Calculated properties

We ran mTASK on NdScO3 (Pnma) (remark: other calculations of this phase find no net moment) and found that its total spin moment per formula unit is 3.0 μB.

We ran HSE06+D3 on KCu2PS4 (I-42m) and found that its total spin moment per formula unit is 0.00 μB.